Simulation summary

At the DFT-r2SCAN level, Ir4Ti3Mg in R-3m shows a Vzz at the Mg nucleus of 0.28 ×10²¹ V/m², a Mg quadrupolar asymmetry parameter ηQ of 0.00, a magnitude of CQ(Mg) of 1.33 MHz and a highest NQR transition frequency for Mg of 0.399 MHz.
According to DFT-r2SCAN, TiZr2S4 in C2/m has a Vzz at the Zr nucleus of -5.15 ×10²¹ V/m², a Zr quadrupolar asymmetry parameter ηQ of 0.11, a magnitude of CQ(Zr) of 21.9 MHz, a highest NQR transition frequency for Zr of 6.56 MHz, a Vzz at the Ti nucleus of -4.84 ×10²¹ V/m² and a Ti quadrupolar asymmetry parameter ηQ of 0.85.